Computed values

When Mg2NBr (R-3m) is calculated with r2SCAN meta-GGA, the unit cell volume (hexagonal axes) is 182.9 Å³ and the number of atoms in the cell is 12.
When MgCl2 (P42/mnm) is calculated with r2SCAN meta-GGA, the unit-cell volume (6 atoms) is 131.4 Å³ and the volume per atom is 21.90 Å³.
We ran DFT (PBEsol) on Co1 Ni1 W2 (Pmmm, no. 47) and found that its cell volume (Z = 1) is 51.30 Å³.
When Cu4 Ir1 Ta1 (F-43m, no. 216) is calculated with HSE06 hybrid DFT, the cell volume is 304.2 Å³, the number of atoms in the cell is 24 and the volume per atom is 12.67 Å³.
When stannite Cu2MnGeSe4 is calculated with r2SCAN meta-GGA, the unit cell volume (16 atoms) is 357.0 Å³.
We ran DFT (PBEsol) on Au2 Ca5 (C2/c, no. 15) and found that its unit cell volume is 857.8 Å³ and its number of formula units Z is 4.
We ran r2SCAN meta-GGA on Au1 Co1 Sn1 (I4/mmm, no. 139) and found that its cell volume (Z = 4) is 204.7 Å³.
When C32 Eu1 N32 Ni8 Zn7 (I-42m, no. 121) is calculated with HSEsol, the cell volume V is 2938 Å³, the number of formula units Z is 2 and the volume per atom is 18.36 Å³.